{"compound": "La5Ir2Sb", "space_group": "I4/mcm", "method": "DFT-r2SCAN", "La 5d electron count per atom (filled states)": 2.1, "band center ε_5d − EF of occupied La states [eV]": -2.13, "La 4f electron count per atom (filled states)": 0.2, "band center ε_4f − EF of occupied La states [eV]": -1.84, "Ir 5d electron count per atom (filled states)": 7.9, "band center ε_5d − EF of occupied Ir states [eV]": -2.60}
{"compound": "HfCuAl", "space_group": "No. 189", "method": "DFT-r2SCAN", "single-crystal elastic constant C11 [GPa]": 244, "single-crystal elastic constant C12 [GPa]": 81.0, "single-crystal elastic constant C13 [GPa]": 102, "single-crystal elastic constant C33 [GPa]": 216, "single-crystal elastic constant C44 [GPa]": 117}
{"compound": "SrMnGa2O6", "space_group": "No. 15", "method": "r2SCAN+U", "remark": "the magnetic order is undecided", "total magnetic moment per atom [μB/atom]": 0.00}
{"compound": "Si4C3Ge", "space_group": "No. 215", "system": "+0.5% isotropic strain within the (001) plane", "method": "DFT-HSE06", "theoretical electronic band gap [eV]": 0.00}
{"compound": "Rb2WSe4", "space_group": "No. 62", "method": "r2SCAN+rVV10", "pressure coefficient of the band gap dE_g/dP [meV/GPa]": -80.2, "theoretical derivative of the band gap with respect to ln V [eV]": 1.40, "theoretical V(∂Eg^dir/∂V) [eV]": 1.40, "bulk modulus of elasticity [GPa]": 17.5}
{"compound": "Y8Pd", "space_group": "No. 189", "system": "-0.8% isotropic strain within the (0001) plane", "method": "DFT-r2SCAN", "density of states within about 0.2 eV of the Fermi energy [states/eV per atom]": 1.232, "energy relative to the unstrained structure [meV atom⁻¹]": 0.706, "average in-plane normal stress (+ tensile, − compressive) [GPa]": -0.643}
{"compound": "C8H20Cu3N2O14P4", "space_group": "No. 2", "method": "r2SCAN+rVV10", "effective hole mass in the layer plane [m0]": 6.3, "DOS effective mass m*_DOS (holes) [m0]": 9.2, "valence band effective density of states Nv at 300 K [per cm³]": 7e+20, "E(VB) − E(VB−1) in the spin channel of the valence-band maximum [eV]": 0.06, "energy distance to the opposite-spin VBM [eV]": 0.08}
{"compound": "CsAl7Sb4As2Te2", "space_group": "I-4m2", "method": "DFT-HSE06", "theoretical electronic band gap [eV]": 1.57}
{"compound": "NiAs-type ScTe", "system": "wavelength: 633, thickness: 10", "method": "DFT-r2SCAN", "smallest principal plasma frequency ħω_p [eV]": 2.66, "ratio of the second-largest to the largest principal plasma energy": 0.68, "optical transmission window width above the lowest-energy plasmon [eV]": 0.00, "power reflection coefficient at 633 nm [%]": 25, "quasi-static Q_LSPR (−ε1/ε2) at 633 nm": 0.00, "CIELAB lightness": 53}
{"compound": "amorphous In18Ag14Te68", "method": "r2SCAN+rVV10", "remark": "a learned potential made the glass", "dens. [g/cm^3]": 6.251, "E-modulus [GPa]": 28.781, "average coordination number": 3.523, "mean bond distance [angstrom]": 2.864, "E_form [eV/atom]": -0.120}
{"compound": "Ga2GeSe", "space_group": "I-42d", "method": "DFT-r2SCAN", "electron density-of-states effective mass [m0]": 0.057, "effective density of states for electrons at T = 300 K [per cm³]": 3.4e+17, "energy distance from the lowest conduction band to the next [eV]": 0.90, "mh* [m0]": 0.52, "DOS effective mass m*_DOS (holes) [m0]": 2.2, "valence band effective density of states Nv at 300 K [per cm³]": 8.3e+19}
{"compound": "BaSnS3", "space_group": "No. 62", "system": "(001) facet, 14.5 Å thin film", "method": "DFT-PBEsol", "surface EA [eV]": 3.90}
{"compound": "Sc2Au4ZnGa", "space_group": "No. 166", "system": "(10-10) facet, 6.6 Å thin film", "method": "DFT-HSE06", "work function Φ [eV]": 3.95}
{"compound": "Ga4SbAs3", "space_group": "No. 215", "system": "V_Ga defect", "method": "r2SCAN+rVV10 with HSE06 band edges", "remark": "further charges may be stable", "zero-phonon line energy E_ZPL for capture of a hole by the defect with charge -2 [eV]": 0.45, "E_rel (h⁺ capture at q = -2) [eV]": 0.11, "Eem (radiative h⁺ capture, initial charge -2) [eV]": 0.35, "emission bandwidth at 300 K for hole capture by a center of charge -2 [eV]": 0.17}
{"compound": "Zr2TeS3", "space_group": "No. 12", "system": "at T = 600 K", "method": "r2SCAN+rVV10", "percentage ratio of third-order to harmonic forces under classical thermal sampling": 25, "4ph percentage of the scattering rate of heat-carrying modes": 12, "Wigner coherence term as a percentage of total κL": 8}
{"compound": "Sc4CoPd2Ag", "space_group": "R-3m", "method": "DFT-r2SCAN", "average Bader volume of Sc [Å³]": 11.2, "average Bader volume of Co [Å³]": 21.5, "average Bader volume of Pd [Å³]": 26.2, "average Bader volume of Ag [Å³]": 24.3}